## Sr₃IrGa₃ [C2/m]
DFT-r2SCAN results
single-crystal elastic constant C44: 29.2 GPa
single-crystal elastic constant C55: 25.8 GPa
single-crystal elastic constant C66: 17.4 GPa
single-crystal elastic constant C15: 0.4 GPa
single-crystal elastic constant C25: 6.3 GPa
single-crystal elastic constant C35: -0.1 GPa